First-principles data

SiSe2 (P21/c), Si on Se's site, site 4e at 0.49 0.19 0.73 by r²SCAN+rVV10 with HSE06 band edges → (-1/-2) charge transition level above the VBM 2.67 eV, (-1/-2) charge transition level below the CBM 0.58 eV
LiVO2(TeO3) (P2_12_12_1, #19), Te antisite on the vanadium site by r²SCAN with HSE06 band edges → (+1/-1) charge transition level above the VBM 2.12 eV, (+1/-1) charge transition level below the CBM 1.90 eV
wurtzite AlN (P6_3mc, #186), Al-site Be by HSE06 hybrid DFT (remark: further charges may be stable) → (0/-1) charge transition level above the VBM 1.02 eV, (0/-1) charge transition level below the CBM 4.58 eV
tetragonal perovskite BaTiO3, O-site P, Wyckoff site 1b, x = 0.5, y = 0.5, z = 0.04 by r²SCAN with HSE06 band edges (remark: further charges may be stable; By its imaginary polar vibration the perfect crystal would distort at 0 K, and these numbers are for the undistorted form) → (+3/-1) charge transition level above the VBM 2.47 eV, (+3/-1) charge transition level below the CBM 0.84 eV
Sr3ScP3 (P2_1/c, #14), Sc-site Zr by DD-RSH-CAM → (+1/0) charge transition level above the VBM 1.89 eV, (+1/0) charge transition level below the CBM 0.79 eV, (0/-1) charge transition level above the VBM 2.64 eV, (0/-1) charge transition level below the CBM 0.04 eV
Cd4SeS3 (Pmn2_1, #31), S antisite on the Cd site, Wyckoff position 2a (0, 0.82, 0.48) by HSE06 hybrid DFT → (-1/-2) charge transition level above the VBM 1.86 eV, (-1/-2) charge transition level below the CBM 0.18 eV
Rb2CuTaSe4 (Fddd, #70), Ta vacancy defect by DD-RSH-CAM (remark: further charges may be stable) → (+2/+1) charge transition level above the VBM 0.45 eV, (+2/+1) charge transition level below the CBM 3.38 eV, (+1/0) charge transition level above the VBM 1.83 eV, (+1/0) charge transition level below the CBM 2.00 eV, (0/-1) charge transition level above the VBM 2.03 eV, (0/-1) charge transition level below the CBM 1.80 eV
wurtsalt ZnZrN2 (P3m1, #156), interstitial Zr by HSE06 hybrid DFT → (+4/+3) charge transition level above the VBM 2.10 eV, (+4/+3) charge transition level below the CBM 1.11 eV
Ba2BiInSe5 (Cmc2_1, #36), Se-site N, Wyckoff position 4a (0, 0.04, 0.63) by DD-RSH-CAM (remark: further charges may be stable) → (0/-1) charge transition level above the VBM 0.67 eV, (0/-1) charge transition level below the CBM 1.36 eV
diamond cubic Si, complex of Se on a lattice site and Ni at an interstitial site by HSE06 hybrid DFT → (+2/+1) charge transition level above the VBM 0.48 eV, (+2/+1) charge transition level below the CBM 0.67 eV, (+1/0) charge transition level above the VBM 0.78 eV, (+1/0) charge transition level below the CBM 0.36 eV
alpha-GaN, complex of Ga-site Fe and a Ga vacancy defect by HSE06 hybrid DFT → (+1/0) charge transition level above the VBM 0.72 eV, (+1/0) charge transition level below the CBM 2.48 eV, (0/-1) charge transition level above the VBM 1.43 eV, (0/-1) charge transition level below the CBM 1.76 eV, (-1/-2) charge transition level above the VBM 1.83 eV, (-1/-2) charge transition level below the CBM 1.37 eV
MgZn7Se8 (F-43m, #216), Mg-site Al by r²SCAN with HSE06 band edges → (+1/0) charge transition level above the VBM 2.47 eV, (+1/0) charge transition level below the CBM 0.02 eV
dolomite-type BaTi(BO3)2 (R-3, #148), B-site Si by DD-RSH-CAM (remark: further charges may be stable; The perfect crystal gains by a distortion that a defect or a carrier set off in another calculation, so it is probably unstable at 0 K, and these numbers are for the undistorted form) → (+1/0) charge transition level above the VBM 3.96 eV
La4Si2O7S3 (I4_1/amd, #141), La-site Mg, Wyck. 16h, x/a = 0, y/b = 0.01, z/c = 0.34 by HSE06 hybrid DFT → (+1/-1) charge transition level above the VBM 1.02 eV, (+1/-1) charge transition level below the CBM 2.72 eV
scheelite SrWO4, Sr-site Nd by HSE06 hybrid DFT (remark: further charges may be stable; 4f levels left out) → (+1/0) charge transition level above the VBM 5.17 eV, (+1/0) charge transition level below the CBM 0.88 eV
Lu3Ga5O12 (Ia-3d, #230), interstitial Ga by DD-RSH-CAM (remark: further charges may be stable) → (+3/+1) charge transition level above the VBM 5.17 eV, (+3/+1) charge transition level below the CBM 1.49 eV, (+1/0) charge transition level above the VBM 6.63 eV, (+1/0) charge transition level below the CBM 0.03 eV
amorphous La2O3, O-site Se, site-to-site average by HSE06 hybrid DFT (remark: this method failed its lab check; a learned potential made the glass; the carrier often lies away from the defect) → (0/-1) charge transition level above the VBM 4.14 eV, (0/-1) charge transition level below the CBM 0.56 eV
Au3NbTe4 (P-43m), I on Te's site by r²SCAN+rVV10 with HSE06 band edges → (+1/0) charge transition level above the VBM 0.89 eV, (+1/0) charge transition level below the CBM 0.68 eV, (0/-1) charge transition level above the VBM 1.13 eV, (0/-1) charge transition level below the CBM 0.44 eV
ZnAlAsSe (R3m, #160), H at an interstitial site by HSE06 hybrid DFT → (+1/-1) charge transition level above the VBM 1.45 eV, (+1/-1) charge transition level below the CBM 0.96 eV
orthorhombic Li3AlF6, Al-site Be by HSE06 hybrid DFT (remark: further charges may be stable) → (0/-1) charge transition level above the VBM 1.79 eV, (0/-1) charge transition level below the CBM 8.91 eV
lithium niobate-type MgTiO3, Mg-site Li by r²SCAN with HSE06 band edges → (+3/+2) charge transition level above the VBM 0.74 eV, (+3/+2) charge transition level below the CBM 4.37 eV, (0/-1) charge transition level above the VBM 0.93 eV, (0/-1) charge transition level below the CBM 4.18 eV
TiSn3O8 (Immm, #71), Ti-site Al by HSE06 hybrid DFT (remark: further charges may be stable) → (+1/0) charge transition level above the VBM 0.40 eV, (+1/0) charge transition level below the CBM 3.38 eV, (0/-1) charge transition level above the VBM 0.50 eV, (0/-1) charge transition level below the CBM 3.29 eV
CaCuN (P4_2/mmc, #131), Cu antisite on the Ca site by DD-RSH-CAM → (0/-1) charge transition level above the VBM 0.90 eV, (0/-1) charge transition level below the CBM 0.99 eV
Bi3Ga5O12 (Ia-3d), interstitial Ga by DD-RSH-CAM → (+3/+1) charge transition level above the VBM 3.62 eV, (+3/+1) charge transition level below the CBM 1.53 eV
Ag2GaAlO4 (P-3m1, #164), Ga vacancy defect by r²SCAN with HSE06 band edges (remark: further charges may be stable) → (+1/-2) charge transition level above the VBM 0.52 eV, (+1/-2) charge transition level below the CBM 1.90 eV, (-2/-3) charge transition level above the VBM 1.27 eV, (-2/-3) charge transition level below the CBM 1.16 eV
α-La2S3, La vacancy defect, crystallographic site 4c, frac. coords. [0.14, 0.25, 0.2] by r²SCAN+rVV10 with HSE06 band edges (remark: further charges may be stable) → (+3/+1) charge transition level above the VBM 0.43 eV, (+3/+1) charge transition level below the CBM 1.30 eV, (+1/-1) charge transition level above the VBM 0.76 eV, (+1/-1) charge transition level below the CBM 0.97 eV, (-1/-3) charge transition level above the VBM 0.84 eV, (-1/-3) charge transition level below the CBM 0.89 eV
Ba2AsSe3Br (Pnma), Se vacancy, site 8d at 0.21 0.0 0.42 by HSE06 hybrid DFT (remark: further charges may be stable) → (+2/+1) charge transition level above the VBM 0.76 eV, (+2/+1) charge transition level below the CBM 1.83 eV, (+1/0) charge transition level above the VBM 1.01 eV, (+1/0) charge transition level below the CBM 1.59 eV
Na2Cu4S3 (C2/m, #12), Cu vacancy defect, 4i site at (0.48, 0, 0.62) by HSE06 hybrid DFT → (0/-1) charge transition level above the VBM 0.03 eV, (0/-1) charge transition level below the CBM 0.74 eV
Ag2GaAlSe4 (I-4, #82), H at an interstitial site by r²SCAN+rVV10 with HSE06 band edges → (+1/-1) charge transition level above the VBM 1.29 eV, (+1/-1) charge transition level below the CBM 0.59 eV
zinc-blende ZnO, Li at an interstitial site by r²SCAN with HSE06 band edges → (+1/0) charge transition level above the VBM 2.37 eV, (+1/0) charge transition level below the CBM 0.03 eV; vs measured: ZnO (P63mc): defect level below the conduction band 0.05 eV (for Li, donor, interstitial)
HfZrO4 (Pc), Ti on Hf's site next to Y on Hf's site, an ordered alloy by r2SCAN meta-GGA → (0/-1) charge transition level above the VBM 0.13 eV, (-1/-2) charge transition level above the VBM 3.52 eV, (-2/-3) charge transition level above the VBM 4.40 eV
cubic pyrochlore Y2Ge2O7, Y-site Fe by HSE06 hybrid DFT (remark: further charges may be stable) → (+2/0) charge transition level above the VBM 0.20 eV, (+2/0) charge transition level below the CBM 4.98 eV, (0/-1) charge transition level above the VBM 2.84 eV, (0/-1) charge transition level below the CBM 2.35 eV